DFT results

When V5WCr4 (P4/mmm) is calculated with r2SCAN meta-GGA, the total magnetic moment per atom is 0.00 Bohr magnetons per atom.

When VGeO4 (I-4) (-3% uniaxial strain along [001]) is calculated with r2SCAN meta-GGA, the total magnetic moment per atom is 0.17 Bohr magnetons per atom.

We ran r2SCANh on Ba3NF3 (P21/m) and found that its total magnetic moment per atom is 0.00 Bohr magnetons per atom.

We ran r2SCAN meta-GGA on ScHfCu (C2/m) and found that its total magnetic moment per atom is 0.24 Bohr magnetons per atom.

We ran OFR2 on manganese aluminum (P4/mmm) (ε_[110] = +1.5%, uniaxial) (remark: doubtful: the cell isn't fully relaxed) and found that its total magnetic moment per atom is 1.20 Bohr magnetons per atom.

When Heusler Ni2HfAl (Fm-3m) is calculated with RPBE, the total magnetic moment per atom is 0.00 Bohr magnetons per atom.

We ran r2SCAN meta-GGA on V4InC2S (P-6m2) and found that its total magnetic moment per atom is 0.03 Bohr magnetons per atom.

When Ra4YbMn3O12 (R-3m) is calculated with r2SCAN+U, the total magnetic moment per atom is 0.05 Bohr magnetons per atom.

When Ti3Pt2Ga2 (C2/m) is calculated with r2SCAN meta-GGA, the total magnetic moment per atom is 0.00 Bohr magnetons per atom.

When Lu2Co3Ga (R-3m) is calculated with r2SCAN meta-GGA (remark: the magnetic order is undecided), the total magnetic moment per atom is 0.64 Bohr magnetons per atom.

We ran r2SCAN meta-GGA on Ca2BiO4 (Pbam) and found that its total magnetic moment per atom is 0.00 Bohr magnetons per atom.

We ran r2SCAN+rVV10 on LiYTeS (P3m1) and found that its total magnetic moment per atom is 0.00 Bohr magnetons per atom.